Calculated properties

Task: estimate the DFT (r2SCAN) result for the (100) monoclinic K₂Mo₃Se₁₈ surface (No. 4) (remark: on (100), N next to K and Se, H to Se).
Answer: adsorption energy ΔE_ads of NH₃ dissociated into neighboring fragments, calculated with r2SCAN 1.74 eV